Formula, Symmetry, Theory, Result
BiTaSe4, P2/m, PBE+D3(BJ), volume of the conventional unit cell (6 atoms) 151.5 Å³
CdCu2S2Se2Si, #5, HSE, unit-cell volume (Z = 2) 336.2 Å³
O3SnZr, #148, r²SCAN+rVV10, cell volume (hexagonal axes) 516.9 Å³; number of formula units Z 6; volume per atom 17.23 Å³
Cu2HgSSe3Sn, #8, r²SCANh, unit cell volume 379.2 Å³; number of formula units Z 2
Al3F24GdIn11Na, #65, r²SCAN, cell volume (80 atoms) 1460 Å³; volume per atom 18.25 Å³
AsMnNi, #189, GGA-PBE, unit cell volume 119.7 Å³; number of formula units Z 3
V4WZr, #216, r²SCAN, volume of the unit cell (Z = 4) 364.1 Å³; volume per atom 15.17 Å³
SbScSr, #139, r²SCAN+rVV10, volume of the unit cell (12 atoms) 360.4 Å³
Cd4ZnS5, R3m, r²SCAN, conventional cell volume (hexagonal axes) 724.5 Å³; number of formula units Z 3
Se4Y3, #139, r²SCAN, volume of the conventional unit cell (14 atoms) 374.1 Å³
zinc-blende InP, -, PET-OMat-S (machine-learned potential), unit cell volume 211.6 Å³; number of formula units Z 4; volume per atom 26.45 Å³
KZn2BO3Cl2, R32, GGA-PBEsol, "cell volume (hexagonal axes, 27 atoms) 548.6 Å³; volume per atom 20.32 Å³"
FH4N-III, -, HSE, conventional cell volume 35.29 Å³; number of atoms in the cell 6; volume per atom 5.882 Å³
rock-salt CZr, -, LDA, unit cell volume 99.52 Å³; number of atoms in the cell 8
B8CrMn, #10, r²SCAN, cell volume 72.60 Å³; number of formula units Z 1
Al4NbZr, #216, PET-MAD-S 1.6 (machine-learned potential), volume of the conventional unit cell 395.6 Å³; number of atoms in the cell 24